First-principles data

formula, symmetry, system, method, result, experiment
AgBiPCl, R3m, "2D slab, 3 monolayers", r²SCAN+D3(BJ), cleavage energy Ecl 1.3 J/m2, -
FeCrO₃F₃, C2/m, -, GGA-PBE, ρ 2.26 g/cm^3; ΔE vs. competing phases 1 meV per atom; cohesive energy (E_coh) 4.66 eV per atom, -
ScSn₄, Cmcm, -, r2SCAN meta-GGA, total magnetic moment per atom 0.0 μB per atom, -
MnBeB, Cmcm, -, r2SCAN meta-GGA, energy gain of the FM state over the most stable alternative spin configuration -3 meV per magnetic atom, -
TiZr₃N₄, I4/mmm, -, GGA-PBEsol, phonon resistivity ρph perpendicular to c at T = 300 K 18.37 μΩ cm; ρph(300 K) along c 17.64 μΩ cm; e-ph coupling constant 0.842; electron mean free path (EMFP) at 300 K 3.913 nm, -
LiBiTe₂, R-3m, -, r2SCAN meta-GGA, atomic volume 30 Å³ per atom, -
CsKHgCl4, Ama2, -, HSE06 hybrid DFT, calculated minimum vertical gap between the valence and conduction bands 4.47 eV, -
AuIn₂, Fm-3m, -, WC, "near-Fermi-level density of states (DOS, window half-width ≈ 0.2 eV) 0.350 states/eV per atom; mean Fermi speed 11.22 10⁵ m/s", -
hexagonal CdSe, -, -, r²SCAN+D3(BJ), effective mass of electrons 0.10 m_0, electron mass 0.13 m_e (at Γ)
Ga2PSb, P-4m2, on the lattice of Ga2PAs, DFT-LDA, calculated minimum vertical band gap 0.336 eV, -
10^16.5 cm⁻³ N-doped ZnTe from growth at 900 °C and anion share 0, -, -, VASP (PBEsol), log10 hole carrier concentration (cm-3) 17.82; thermal ionisation energy of the acceptor 0.0447 eV, -
Mg2PdAg, Fm-3m, -, r2SCAN meta-GGA, ρ 6.50 g/cm^3; ΔE vs. competing phases 7 meV per atom; cohesive energy (E_coh) 3.06 eV per atom; electronic DOS g(EF) 0.32 per eV per atom, -